{"compound": "Ti2CN", "space_group": "R-3m, no. 166", "method": "r2SCAN, harmonic", "min ω_opt(Γ) (r2SCAN, < 0 if imaginary) [cm⁻¹]": 222, "ω_max(Γ) (r2SCAN, no LO-TO splitting) [cm⁻¹]": 715, "lowest wavenumber of the cell-doubling phonons calculated with r2SCAN (negative if imaginary) [cm⁻¹]": 156, "r2SCAN imaginary soft-mode frequency (most negative value, 0 if none) [cm⁻¹]": 0, "upper limit of the r2SCAN phonon spectrum [cm⁻¹]": 717, "mode-averaged phonon frequency ω_avg from the r2SCAN meta-GGA [cm⁻¹]": 423}
{"compound": "Na2KPO4", "space_group": "Pmn2_1, no. 31", "method": "r2SCAN, harmonic", "min ω_opt(Γ) (r2SCAN, < 0 if imaginary) [cm⁻¹]": 64, "ω_max(Γ) (r2SCAN, no LO-TO splitting) [cm⁻¹]": 1054, "lowest wavenumber of the cell-doubling phonons calculated with r2SCAN (negative if imaginary) [cm⁻¹]": -40, "r2SCAN imaginary soft-mode frequency (most negative value, 0 if none) [cm⁻¹]": -40, "upper limit of the r2SCAN phonon spectrum [cm⁻¹]": 1089}
{"compound": "AlPtSc", "space_group": "Pnma, no. 62", "method": "r2SCAN, harmonic", "min ω_opt(Γ) (r2SCAN, < 0 if imaginary) [cm⁻¹]": 52, "ω_max(Γ) (r2SCAN, no LO-TO splitting) [cm⁻¹]": 343, "lowest wavenumber of the cell-doubling phonons calculated with r2SCAN (negative if imaginary) [cm⁻¹]": 30, "r2SCAN imaginary soft-mode frequency (most negative value, 0 if none) [cm⁻¹]": 0, "upper limit of the r2SCAN phonon spectrum [cm⁻¹]": 343, "mode-averaged phonon frequency ω_avg from the r2SCAN meta-GGA [cm⁻¹]": 191}